[r2SCAN+rVV10] La5 P4 Sb1 (C2/m, #12): elastic tensor component C46 = -14.9 GPa
[r²SCAN] Cd1 Mg3 O4 (Pmmm, #47): elastic tensor component C11 = 302 GPa, elastic tensor component C12 = 99.6 GPa, elastic tensor component C13 = 70.6 GPa, elastic tensor component C22 = 267 GPa, elastic tensor component C23 = 113 GPa, elastic tensor component C33 = 304 GPa
[r²SCAN] Ni1 Th1 (Pnma, #62): elastic tensor component C44 = 37.1 GPa, elastic tensor component C55 = 13.9 GPa, elastic tensor component C66 = 14.9 GPa
[r²SCAN] Al3 Au1 Mg2 (P63/mmc, #194): elastic tensor component C11 = 139 GPa, elastic tensor component C12 = 59.2 GPa, elastic tensor component C13 = 51.8 GPa, elastic tensor component C33 = 184 GPa, elastic tensor component C44 = 43.6 GPa
[r²SCAN] Na2 O7 P2 Pb1 (P-1, #2): elastic tensor component C45 = 4.4 GPa, elastic tensor component C46 = -0.2 GPa, elastic tensor component C56 = 13.4 GPa
[r2SCAN+rVV10] Bi2 Pb2 Se5 (P-3m1, #164): elastic tensor component C11 = 85.7 GPa, elastic tensor component C12 = 24.7 GPa, elastic tensor component C13 = 25.7 GPa, elastic tensor component C33 = 46.4 GPa, elastic tensor component C44 = 26.6 GPa, elastic tensor component C14 = -13.2 GPa
[r²SCAN] Ho1 Ni10 Si2 (P4/nmm, #129): elastic tensor component C11 = 314 GPa, elastic tensor component C12 = 102 GPa, elastic tensor component C13 = 137 GPa, elastic tensor component C33 = 326 GPa, elastic tensor component C44 = 72.8 GPa, elastic tensor component C66 = 83.2 GPa
[r²SCAN] Al1 Ge2 La2 (C2/c, #15): elastic tensor component C46 = -5.3 GPa